| formula | symmetry | functional | result |
|---|---|---|---|
| orthorhombic Fr2CuAgO4 | Amm2 | r2SCAN | unit cell volume (Z = 2) 389.4 Å³ |
| hexagonal Pt3Sn | P-6m2 | PBEsol | volume of the conventional unit cell (32 atoms) 515.5 Å³; volume per atom 16.11 Å³ |
| tetragonal SrScPt2Zn | I-4m2 | SevenNet-0 (machine-learned potential) | conventional cell volume (10 atoms) 215.9 Å³ |
| triclinic AlAu3O6 | P-1 | r2SCAN | cell volume 122.4 Å³; number of formula units Z 1; volume per atom 12.24 Å³ |